PBEsol gives Ni2SnSb (No. 187) ((11-20)-plane biaxial strain: +0.75%) a volume of 16.8 Å³/atom.

r2SCAN + spin-orbit coupling predicts that Ba2SrSnN (P4/mmm) has a magnetocrystalline anisotropy constant of 0.24 MJ/m³, an anisotropy energy E_ani of 0.12 meV per magnetic atom and a μ₀M_spin of 0.06 T.